Simulation summary

Calculations on an In atom occupying a Ge lattice site in Hf2Ge (hafnium germanide) [I4/mcm, #140] (1 in every 8 substituted) with PBEsol yield a substitution energy E_sub of 2.14 eV.
With r2SCAN, we obtain for Th7Pb [Fm-3m] an imaginary part of the dielectric constant due to interband transitions at 3 eV of 13 and an imaginary part of the dielectric constant due to interband transitions at 5 eV of 7.5.